Task: estimate the r²SCAN result for monoclinic Ir2BaP2 (C2/c, #15).
Answer: ΔH_f -1.01 eV atom⁻¹

Task: estimate the r²SCAN result for hexagonal Y2O2CN2 (P6_3/mmc, #194).
Answer: maximum polar LO phonon wavenumber 2229 cm-1